Computed values

| Compound | Space group | Functional | Remark | Result |
|---|---|---|---|---|
| FeInF₆ | R3̄, #148 | r2SCAN+U | - | net magnetic moment 0.00 μB per formula unit |
| Co₂RhSi | P4₂/mnm, #136 | r²SCAN | - | total magnetic moment 0.00 μB per formula unit |
| NaCaVO₄ | Cmcm, #63 | r²SCAN | - | total spin moment 0.00 μB/formula unit |
| CoPtCu | P4/nmm, #129 | r²SCAN | - | total magnetic moment 2.19 μB per formula unit |
| Ni₆AlCu | C2/m, #12 | r²SCAN | another spin order may be lower | magnetic moment per formula unit 2.97 μB |
| Mn2CoGa | P4/mmm | GGA-PBE | - | magnetic moment per formula unit 7.73 μB |
| HfSiTe₄ | Cmc2₁, #36 | r2SCAN+rVV10 | - | net moment 0.00 μB/formula unit |
| Ba₂GeSe | Cmcm, #63 | r²SCAN | - | total spin moment 0.00 μB per formula unit |
| LiSrSb | P6₃/mmc, #194 | r2SCAN+rVV10 | - | total magnetic moment 0.00 μB per formula unit |
| Mn₃Cu₂Zn₃ | Immm, #71 | r²SCAN | another spin order may be lower | magnetic moment per formula unit 11.33 μB |
| Ba3IrO6 | P63/mmc | r²SCAN | the magnetic order is undecided | magnetic moment 0.00 μB/formula unit |
| Mg3SeS2 | P-3m1 | HSE06 | - | total spin moment 0.00 μB/formula unit |
| Mo₃Co₂Al₆ | P1̄, #2 | GGA-PBE | - | magnetic moment per formula unit 0.00 μB |
| Fe2PtCo2NiGa2 | P-4m2 | vdW-DF-cx | another spin order may be lower | total spin moment 7.92 μB per formula unit |
| Cu2Nb3S6 | Cm | r²SCAN | - | magnetic moment 0.00 μB per formula unit |
| LuFeSi | I4/mmm, #139 | r²SCAN | doubtful: it relaxed to a cell whose proportions differ from the given one's by over 8%; another spin order may be lower | total magnetic moment 2.03 μB/formula unit |
| MgY₂Ni₉ | R3m, #160 | HSE06 | - | total spin moment 3.40 μB/formula unit |
| CsTlO2 | R-3m | r²SCAN | - | magnetic moment 0.00 μB per formula unit |
| BaTi₁₅C₁₂O₆ | P3̄1m, #162 | r²SCAN | - | net moment per formula unit 0.00 μB |
| VPtS₄ | P3̄m1, #164 | r2SCAN+rVV10 | another spin order may be lower | net moment per formula unit 1.02 μB |
| inverse spinel nickel gallium oxide | Imma, #74 | r2SCAN+U | - | total magnetic moment per formula unit 0.00 μ_B |
| MnCoB₂ | Pmn2₁, #31 | revPBE | other calculations of this phase find no net moment | total magnetic moment 1.87 μB/formula unit |
| ScC₃N₅ | P1̄, #2 | r2SCAN+rVV10 | - | magnetic moment 0.00 μB per formula unit |
| Ce4C3N | Pm-3m | r²SCAN | - | magnetic moment per formula unit 0.00 μB |